compound & symmetry & functional & result \\
\hline
Ge2ON2 & No. 36 & a calculation of effective masses (r2SCAN on HSE06's structure, without spin-orbit coupling) & density-of-states mass of the electrons 0.32 mₑ; density-of-states mass of the holes 4.07 mₑ; mean hole mass 2.66 mₑ; electrons' least distance to the next band, among the states near their edge 2.01 eV; electron mass in the lightest direction 0.29 mₑ; electron mass in the heaviest direction 0.35 mₑ \\
SrMn4S5 & R-3m & r2SCAN+rVV10 & density-of-states mass of the electrons 2.53 mₑ; density-of-states mass of the holes 1.26 mₑ; electrons' least distance to the next band, among the states near their edge 0.49 eV; electron mass in the lightest direction 0.65 mₑ; electron mass in the heaviest direction 8.27 mₑ; distance from the electrons' edge to the other spin's 0.00 eV \\
BeGa2S4 & No. 82 & r2SCAN+rVV10 & density-of-states mass of the electrons 1.28 mₑ; density-of-states mass of the holes 2.51 mₑ; electrons' least distance to the next band, among the states near their edge 0.01 eV; electron mass in the lightest direction 0.55 mₑ; electron mass in the heaviest direction 1.55 mₑ; distance from the electrons' edge to the other spin's 0.00 eV \\
SrAl4O7 & No. 15 & r2SCAN+rVV10 & density-of-states mass of the electrons 0.43 mₑ; density-of-states mass of the holes 6.45 mₑ; electrons' least distance to the next band, among the states near their edge 2.43 eV; electron mass in the lightest direction 0.42 mₑ; electron mass in the heaviest direction 0.45 mₑ; distance from the electrons' edge to the other spin's 0.00 eV \\
FeSn2(CN)6 & No. 147 & r2SCAN+rVV10, without spin-orbit coupling, at 300 K & density-of-states mass of the electrons 5.01 mₑ; density-of-states mass of the holes 2.94 mₑ \\
Ba16Sn7CS32 & P1 & r2SCAN+rVV10, without spin-orbit coupling, at 300 K & density-of-states mass of the electrons 0.55 mₑ; density-of-states mass of the holes 9.80 mₑ \\